DFT results

Crystal, Space group, Functional, Remark, Formation energy [eV/atom]
Cr₆AlP, No. 200, AM05, doubtful: it includes the strain energy of another functional's geometry, -0.27
Rh3CuZn4, I4/mmm, r²SCAN, -, -0.41